Computed values

double perovskite strontium aluminum tantalate, under uniaxial strain of -2% in the [110] direction
functional: TASK
median energy of optical excitations: 11.28 eV

Ag3Ga4InS8 (P4/m, #83)
functional: DFT (PBEsol)
median energy of optical excitations: 4.117 eV

SrGa2PtO6 (R-3)
functional: LAK
median energy of optical excitations: 7.688 eV

GeO4Zn3 (P1, #1)
functional: DFT (PBEsol)
median energy of optical excitations: 5.851 eV

AlO4W (C2/m, #12)
functional: MGGAC
median energy of optical excitations: 6.199 eV

gallium orthovanadate (P2/c, #13), lattice parameters set to GaTaO4 values
functional: DFT (PBEsol)
median energy of optical excitations: 3.891 eV

RbIF6 (R-3m)
functional: r2SCAN meta-GGA
median energy of optical excitations: 8.576 eV

K2MgSe3SiTe (Cm, #8), lattice parameters set to MgTl2SiTeSe3 values
functional: DFT (PBEsol)
median energy of optical excitations: 5.361 eV

LaScOS2 (P4/nmm), on the lattice of LaScOSe2
functional: r2SCAN meta-GGA
median energy of optical excitations: 5.451 eV

O4PRb2Tl (Imm2, #44)
functional: r2SCAN meta-GGA
median energy of optical excitations: 10.11 eV

zinc monoxide (F-43m, #216), +3.38% shear, axes [110] and [001]
functional: HSE06+BSE
median energy of optical excitations: 7.799 eV

ordered Cd0.8Zn0.2S (I-4m2, #119), ε_biax = -0.8% in the (001) plane
functional: DFT (PBEsol)
median energy of optical excitations: 5.644 eV
energy difference ΔE with respect to the unstrained lattice: 0.638 meV atom⁻¹
average in-plane stress (tensile positive): -0.451 GPa